First-principles data

P4Te3S3 in Cm, No. 8 (with the lattice vectors of As4Te3S3) was studied in rev-vdW-DF2, where its mean distance to the nearest neighbour equals 2.347 Å and its mean distance from the P site to its first shell of neighbours equals 2.533 Å. The (10-10) surface of Y2RuFe3 in P63/mmc (4.4 Å film) was studied in PBEsol, where its mean distance to the nearest neighbour equals 2.523 Å, its distance between the film's outermost nuclei equals 3.196 Å and its shortest distance between two atoms equals 2.239 Å. Ga4AlAs2Bi3 in Imm2, No. 44 (with the lattice vectors of Ga4AlAs2Sb3) was studied in r2SCAN, where its mean distance to the nearest neighbour equals 2.503 Å and its mean distance from the Bi site to its 4 nearest neighbours equals 2.670 Å. CuAl7 in Fm-3m (on the lattice of AgAl7) was studied in r2SCAN, where its mean distance to the nearest neighbour equals 2.836 Å and its mean distance from the Cu site to its 12 nearest neighbours equals 2.836 Å. Ba2ZrGeO6 in P4/mmm, No. 123 (with the lattice vectors of Ba2ZrSnO6) was studied in HSE06, where its mean distance to the nearest neighbour equals 2.177 Å and its mean distance from the Ge site to its 6 nearest neighbours equals 2.022 Å. Within r2SCAN+rVV10, a 2D form of Ge2Bi2Se5 in P-3m1, No. 164 (2L) is found to have a mean distance to the nearest neighbour of 2.826 Å, a height between the outermost atoms of 29.82 Å and a mean spacing of the layers of 16.33 Å. Within r2SCAN, intermetallic ZrRuCoAl in F-43m, No. 216 (with the lattice vectors of ZrRuCoGa) is found to have a mean distance to the nearest neighbour of 2.661 Å and a mean distance from the Al site to its 8 nearest neighbours of 2.661 Å. PbGeTe6 in P4/mmm, No. 123 (under biaxial strain of +2.4% in the (110) plane, other dimensions fixed) was studied in r2SCAN, where its mean distance to the nearest neighbour equals 3.198 Å, its shortest distance from Te to its first shell of neighbours equals 3.198 Å and its longest distance from Te to its first shell of neighbours equals 3.259 Å. Within r2SCAN, the cadmium zinc sulfide CdZn2S3 in I-4m2, No. 119 (under biaxial strain of +2.25% in the (001) plane, other dimensions fixed) is found to have a mean distance to the nearest neighbour of 2.411 Å, a shortest distance from Cd to its first shell of neighbours of 2.558 Å and a longest distance from Cd to its first shell of neighbours of 2.558 Å. intermetallic WMoIr2Co4 in Amm2, No. 38 (under biaxial strain of +1% in the (001) plane, other dimensions fixed) was studied in PBEsol, where its mean distance to the nearest neighbour equals 2.555 Å, its shortest distance from Ir to its first shell of neighbours equals 2.565 Å and its longest distance from Ir to its first shell of neighbours equals 2.725 Å. Sr2Ru2CP2 in C2/m, No. 12 (with the lattice vectors of Sr2Fe2CP2) was studied in r2SCAN, where its mean distance to the nearest neighbour equals 2.232 Å and its mean distance from the Ru site to its first shell of neighbours equals 1.833 Å. intermetallic Sc5Ag4Zn in P4/mmm, No. 123 (-4.5% strain along the [110] axis, no transverse cell relaxation) was studied in r2SCAN, where its mean distance to the nearest neighbour equals 2.847 Å, its shortest distance from Zn to its first shell of neighbours equals 2.796 Å and its longest distance from Zn to its first shell of neighbours equals 2.884 Å.